{"compound": "Sb4Te3", "space_group": "R-3m", "system": "at 300 K", "method": "r2SCAN+rVV10", "wavenumber below which vibrational modes carry 50% of the heat current [cm⁻¹]": 39, "wavenumber below which vibrational modes carry 90% of the heat current [cm⁻¹]": 109}